Formula & Space group & Case & experiment & Theory & Remark & Result \\
\hline
UPb$_2$S$_4$ & Pbam, #55 & - & - & r2SCAN+rVV10 & - & other spins edge below the valence band top 0.83 eV; other spins edge above the conduction band bottom 0.32 eV \\
Pd$_2$Y$_7$Se$_2$ & Imm2, #44 & - & - & r2SCAN & - & plasma frequency 1.87 eV; rms Fermi velocity 2.38 ×10⁵ m/s; resistivity times mean free path 36.0 ×10⁻¹⁶ Ω m²; lowest plasma frequency 1.02 eV; highest plasma frequency 2.77 eV; resistivity times mean free path along best axis 17.8 ×10⁻¹⁶ Ω m² \\
aluminium trichloride (AlCl3) & R-3 & two-dimensional crystal, number of layers: 2 & - & rVV10 & - & cleavage energy 0.25 J/m² \\
Au$_4$Ag$_5$Cu$_2$ & P2/m, #10 & - & - & r2SCAN & - & calculated band gap with spin-orbit coupling 0.00 eV \\
Mo2Te3Se & P3m1 & electrons & - & HSE06 with spin–orbit coupling & - & Seebeck coefficient at 900 K (doping 1e+18 per cm³) -480 μV/K; Seebeck coefficient at 900 K (doping 1e+19 per cm³) -503 μV/K; Seebeck coefficient at 900 K (doping 1e+20 per cm³) -313 μV/K; Seebeck coefficient at 900 K (doping 1e+21 per cm³) -134 μV/K \\
SrMgAg & Pnma & (001) surface, 8.8 Å film & - & HSE06 & - & calculated band gap 0.00 eV \\
Sn$_4$CuCa & Cmcm, #63 & - & - & r2SCAN & - & states at the Fermi level per eV per atom of its element (Ca 3d) 0.30; states at the Fermi level per eV per atom of its element (Cu 3d) 0.11; states at the Fermi level per eV per atom of its element (Sn 5s) 0.088; states at the Fermi level per eV per atom of its element (Sn 5p) 0.43 \\
Ag2ZnIn2S5 & Cm & - & - & r2SCAN & - & bulk modulus 62 GPa \\
IrCeNaH$_6$ & F-43m, #216 & - & - & r2SCAN & - & unscreened plasma energy of free electrons 1.23 eV; lowest plasmon 7.82 eV; sunlight absorbed by an opaque piece 75 %; daylight through a 10 nm film 75 %; mean interband ε2 from 800 to 2500 nm 6.6 \\
AlCr$_5$Nb$_6$ & Immm, #71 & - & - & r2SCAN & - & shear modulus 59.8 GPa; Young's modulus 159 GPa; Poisson ratio 0.33; density 7.73 g/cm³; hydrostatic bulk modulus 158 GPa \\
NiMg$_6$O$_8$ & Fm-3m, #225 & - & - & r2SCAN & - & bulk modulus 155 GPa \\
strontium(111)/thorium dioxide (111) interface & - & - & - & r2SCAN+rVV10 & this method failed a lab check: a work of adhesion's change between two substrates & work of separation 0.59 J/m²; work of adhesion (at most twice the metal's surface energy) 0.59 J/m² \\
antifluorite magnesium silicide (111) with a fcc palladium(110) overlayer & - & - & - & r2SCAN+rVV10 & - & shortest distance across 2.33 Å; interface dipole 1.68 eV \\
Ca3SnSe2S2 & P4/mmm & - & - & r2SCAN+rVV10 & - & volume 24.7 Å³ per atom \\
Y6AlSb2 & P-62m & - & - & r2SCAN+rVV10 & - & plasma frequency 1.63 eV; rms Fermi velocity 1.96 ×10⁵ m/s; resistivity times mean free path 43.8 ×10⁻¹⁶ Ω m²; lowest plasma frequency 1.29 eV; highest plasma frequency 2.15 eV; resistivity times mean free path along best axis 29.2 ×10⁻¹⁶ Ω m² \\
cubic barium stannate (100) with a cubic cesium auride (110) overlayer, lattice match 3 & - & - & - & r2SCAN+rVV10 & - & work of separation 1.03 J/m²; shortest distance across 2.77 Å; interface dipole -1.81 eV \\
SiO$_2$ & C2/m, #12 & - & SiO2 (amorphous, fused quartz): refractive index 1.46 (visible); SiO2 (phase not stated): electronic permittivity 2.3 (square of refractive index); SiO2 (quartz, P3121): size of the birefringence 0.00911 (single crystal, at 589 nm) & HSE06 & - & electronic permittivity 1.99; refractive index 1.41; birefringence 0.013; reflectance below the gap 0.029; electronic polarisability 2.93 Å³ per formula unit \\
ordered GeTe$_{0.8}$Se$_{0.2}$ & I4/mmm, #139 & neutral missing selenium atom, Se-rich & - & r2SCAN+rVV10 & Another defect let the crystal relax to a form that is 18 meV per atom lower, so the crystal is unstable at 0 K, and these numbers are for the undistorted form & defect formation energy 2.51 eV \\
a-S$_{68}$Sb$_{24}$Ge$_8$ & - & - & - & r2SCAN+rVV10 & a learned potential made the glass; this method failed its lab check; its conductivities tend to be low & Allen-Feldman thermal conductivity (100 K) 0.149 W/(m K); Allen-Feldman thermal conductivity (150 K) 0.165 W/(m K); Allen-Feldman thermal conductivity (200 K) 0.173 W/(m K); Allen-Feldman thermal conductivity (250 K) 0.178 W/(m K); Allen-Feldman thermal conductivity (400 K) 0.183 W/(m K); Allen-Feldman thermal conductivity (500 K) 0.185 W/(m K) \\
ZrNbMo & I4mm & - & - & r2SCAN & - & mean Bader charge (Zr) 0.96 e; mean Bader charge (Nb) 0.01 e; mean Bader charge (Mo) -0.97 e \\
Ni$_8$Ti & I4/mmm, #139 & - & - & r2SCAN & - & energy of formation -0.18 eV per atom \\
CrLaAsO & P4/nmm, #129 & (110) facet, Cr (out of CrO) termination above LaAs & - & r2SCAN & - & work function 3.43 eV \\
YSb2 & C2/m & - & - & r2SCAN+rVV10 & - & reflectance (450 nm) 44 %; reflectance (550 nm) 42 %; reflectance (633 nm) 46 %; reflectance (650 nm) 47 % \\
HgCd$_5$S$_3$Te$_3$ & Cm, #8 & +1.6% biaxial strain in the (001) plane & - & HSE06 & - & volume 30.6 Å³ per atom \\